{"compound": "AlNbO4", "space_group": "P-4m2, #115", "method": "MACE-MPA-0 (machine-learned potential)", "unit cell volume (6 atoms) [Å³]": 61.34}
{"compound": "Se", "space_group": "Pbam", "method": "r²SCAN+D3(BJ)", "volume of the conventional unit cell [Å³]": 98.13, "number of atoms in the cell": 4}
{"compound": "Ag12Al5Sn", "space_group": "P-62m, #189", "method": "DFT-PBEsol", "unit cell volume (18 atoms) [Å³]": 299.5}
{"compound": "GeSi3O8", "space_group": "P2/m, #10", "method": "rigid-ion Morse (force field)", "volume of the unit cell [Å³]": 103.3, "number of formula units Z": 1}
{"compound": "CoTeSe", "space_group": "P213", "method": "DFT (r2SCAN)", "cell volume (12 atoms) [Å³]": 231.5}
{"compound": "PdPb2", "space_group": "I4/mcm, #140", "method": "DFT-PBEsol", "unit cell volume (12 atoms) [Å³]": 274.4}
{"compound": "Ag3Sb", "space_group": "Pmmn, #59", "method": "PET-MAD-S 1.6 (machine-learned potential)", "unit cell volume (8 atoms) [Å³]": 154.4}
{"compound": "HgGaSSe", "space_group": "R3m, #160", "method": "r²SCAN+D3(BJ)", "unit cell volume (hexagonal axes, Z = 6) [Å³]": 571.4}